PET-OMat-S (machine-learned potential) gives rhombohedral magnesium mercury zinc telluride MgHgZn<sub>2</sub>Te<sub>4</sub> (R3m) an elastic constant C44 of 13.79 GPa, a Poisson's ratio (Hill average) of 0.311, a longitudinal speed of sound in a polycrystal of 3.251 km/s, a transverse speed of sound in a polycrystal of 1.702 km/s and an elastic Debye temperature of 177.5 K.
PET-OMat-S (machine-learned potential) gives BaPt2BAs (I4mm) an elastic constant C44 of 30.54 GPa, a Poisson's ratio (Hill average) of 0.344, a longitudinal speed of sound in a polycrystal of 3.314 km/s, a transverse speed of sound in a polycrystal of 1.616 km/s and an elastic Debye temperature of 197.4 K.
PET-MAD-S 1.6 (machine-learned potential) gives tetragonal radium magnesium fluoride Ra<sub>2</sub>MgF<sub>6</sub> (I4/mmm) an elastic constant C44 of 23.71 GPa, a Poisson's ratio (Hill average) of 0.314, a longitudinal speed of sound in a polycrystal of 3.737 km/s, a transverse speed of sound in a polycrystal of 1.947 km/s and an elastic Debye temperature of 254.3 K.
DFT-PBEsol gives rhombohedral sodium gallium hydride NaGaH (R-3m) an elastic constant C44 of 16.52 GPa, a Poisson's ratio (Hill average) of 0.213, a longitudinal speed of sound in a polycrystal of 4.433 km/s, a transverse speed of sound in a polycrystal of 2.675 km/s and an elastic Debye temperature of 342.6 K.
PET-OMat-S (machine-learned potential) gives Sr2Au2PAs (P-6m2) an elastic constant C44 of 26.64 GPa, a Poisson's ratio (Hill average) of 0.267, a longitudinal speed of sound in a polycrystal of 3.678 km/s, a transverse speed of sound in a polycrystal of 2.074 km/s and an elastic Debye temperature of 236.2 K.
SevenNet-0 (machine-learned potential) predicts that Hf4CoGa (P4/mcc) has an elastic constant C44 of 27.28 GPa, a Poisson's ratio (Hill average) of 0.392, a longitudinal speed of sound in a polycrystal of 3.587 km/s, a transverse speed of sound in a polycrystal of 1.513 km/s and an elastic Debye temperature of 190.9 K.
PET-OMat-S (machine-learned potential) predicts that tetragonal Ti-Ir-Ga compound TiIr<sub>2</sub>Ga (I4/mmm) has an elastic constant C44 of 96.27 GPa, a Poisson's ratio (Hill average) of 0.329, a longitudinal speed of sound in a polycrystal of 4.901 km/s, a transverse speed of sound in a polycrystal of 2.477 km/s and an elastic Debye temperature of 338.0 K.
PET-OMAD-S (machine-learned potential) predicts that rhombohedral Ba<sub>2</sub>PCl (R-3m) has an elastic constant C44 of 17.57 GPa, a Poisson's ratio (Hill average) of 0.272, a longitudinal speed of sound in a polycrystal of 3.485 km/s, a transverse speed of sound in a polycrystal of 1.950 km/s and an elastic Debye temperature of 199.2 K.
Stillinger-Weber (force field) gives trigonal Zn<sub>3</sub>SeTe<sub>2</sub> (P3m1) an elastic constant C44 of 25.23 GPa, a Poisson's ratio (Hill average) of 0.321, a longitudinal speed of sound in a polycrystal of 4.396 km/s, a transverse speed of sound in a polycrystal of 2.258 km/s and an elastic Debye temperature of 252.6 K.
SevenNet-l3i5 (machine-learned potential) predicts that PbAgTeF (P4/nmm) has an elastic constant C44 of 0.36 GPa, a Poisson's ratio (Hill average) of 0.449, a longitudinal speed of sound in a polycrystal of 2.437 km/s, a transverse speed of sound in a polycrystal of 0.740 km/s and an elastic Debye temperature of 87.59 K.
EAM (force field) predicts that tetragonal Ti-Au compound TiAu<sub>8</sub> (I4/mmm) has an elastic constant C44 of 41.07 GPa, a Poisson's ratio (Hill average) of 0.420, a longitudinal speed of sound in a polycrystal of 3.315 km/s, a transverse speed of sound in a polycrystal of 1.228 km/s and an elastic Debye temperature of 160.7 K.
MACE-MPA-0+D3(BJ) (machine-learned potential) predicts that rhombohedral strontium calcium scandium oxide SrCa<sub>2</sub>Sc<sub>4</sub>O<sub>9</sub> (R32) has an elastic constant C44 of 37.83 GPa, a Poisson's ratio (Hill average) of 0.302, a longitudinal speed of sound in a polycrystal of 7.382 km/s, a transverse speed of sound in a polycrystal of 3.930 km/s and an elastic Debye temperature of 552.7 K.
MACE-MPA-0 (machine-learned potential) predicts that NiCuAl4 (P-3m1) has an elastic constant C44 of 40.47 GPa, a Poisson's ratio (Hill average) of 0.345, a longitudinal speed of sound in a polycrystal of 5.651 km/s, a transverse speed of sound in a polycrystal of 2.748 km/s and an elastic Debye temperature of 379.0 K.
DFT-PBEsol gives tetragonal MgIn<sub>2</sub>Po<sub>4</sub> (I-42m) an elastic constant C44 of 15.22 GPa, a Poisson's ratio (Hill average) of 0.316, a longitudinal speed of sound in a polycrystal of 2.467 km/s, a transverse speed of sound in a polycrystal of 1.280 km/s and an elastic Debye temperature of 128.0 K.
PET-OMAD-S (machine-learned potential) gives V3Ta2NbC6 (P-3m1) an elastic constant C44 of 193.6 GPa, a Poisson's ratio (Hill average) of 0.263, a longitudinal speed of sound in a polycrystal of 7.340 km/s, a transverse speed of sound in a polycrystal of 4.162 km/s and an elastic Debye temperature of 641.9 K.
PET-MAD-S 1.6 (machine-learned potential) gives SnSi11 (P3m1) an elastic constant C44 of 41.49 GPa, a Poisson's ratio (Hill average) of 0.247, a Vickers hardness (empirical estimate) of 7.508 GPa, a longitudinal speed of sound in a polycrystal of 7.291 km/s, a transverse speed of sound in a polycrystal of 4.227 km/s and an elastic Debye temperature of 504.1 K.